{"formula": "SrSbO₃", "sg": "Pm3̄m", "xc": "DFT (PBEsol)", "unit cell volume (5 atoms) [Å³]": 72.59, "volume per atom [Å³]": 14.52}
{"formula": "Ni7(TeO3)6Cl2", "sg": "R-3", "xc": "r²SCAN+U", "volume of the unit cell (hexagonal axes, 99 atoms) [Å³]": 1466}
{"formula": "Ir₂Nb₄N₃", "sg": "R3m", "xc": "r2SCAN meta-GGA", "unit cell volume (hexagonal axes, 27 atoms) [Å³]": 335.3}
{"formula": "Sr₄SiSe₂", "sg": "I4̄2d", "xc": "r2SCAN meta-GGA", "cell volume [Å³]": 870.0, "number of formula units Z": 4}
{"formula": "Sc₃Te₄", "sg": "C2/m", "xc": "DFT (PBEsol)", "cell volume [Å³]": 385.0, "number of formula units Z": 2}
{"formula": "V₃B₄", "sg": "Immm", "xc": "PET-OMAD-S (machine-learned potential)", "unit-cell volume [Å³]": 116.7, "number of formula units Z": 2}
{"formula": "Rb₂CuScCl₆", "sg": "Fm3̄m", "xc": "r²SCAN+rVV10", "cell volume (Z = 4) [Å³]": 987.2}
{"formula": "Cu₃Mo₂O₉", "sg": "Pnma", "xc": "r²SCAN+U", "unit cell volume [Å³]": 776.7, "number of formula units Z": 4, "volume per atom [Å³]": 13.87}
{"formula": "ZrPtGe", "sg": "Pnma", "xc": "MACE-MPA-0 (machine-learned potential)", "cell volume (12 atoms) [Å³]": 208.3}
{"formula": "Hf₂ZrAl", "sg": "Pmm2", "xc": "PET-OMat-S (machine-learned potential)", "volume of the unit cell [Å³]": 84.26, "number of formula units Z": 1}
{"formula": "La₄NiGa₃", "sg": "Pmm2", "xc": "DFT (PBEsol)", "unit cell volume (Z = 1) [Å³]": 201.5}
{"formula": "Ag₄Pb", "sg": "R3̄m", "xc": "HSE06 hybrid DFT", "unit cell volume (hexagonal axes) [Å³]": 308.3, "number of atoms in the cell": 15}
{"formula": "Cs₂Zn₃S₄", "sg": "Ibam", "xc": "r2SCAN meta-GGA", "volume of the conventional unit cell (36 atoms) [Å³]": 926.6}
{"formula": "Na5H3F2", "sg": "C2/m", "xc": "rev-vdW-DF2", "volume of the unit cell (20 atoms) [Å³]": 261.1}
{"formula": "hexagonal Mn₃Ge", "xc": "PBE+D3", "unit-cell volume (8 atoms) [Å³]": 94.16}
{"formula": "Pt₂CuAl", "sg": "Cmmm", "xc": "r2SCAN meta-GGA", "cell volume (Z = 2) [Å³]": 110.4}